DFT results

With r2SCAN, we obtain for Ca2PdPt4Ga3 [P-4m2] a N(E<sub>F</sub>) including spin-orbit coupling of 0.44 per eV per atom.
With HSE06, we obtain for RbHgSbSe<sub>3</sub>(0 0 1) surface [#14] (outermost layer Hg, subsurface Se, from the bulk band edges) a surface electron affinity of 2.98 eV.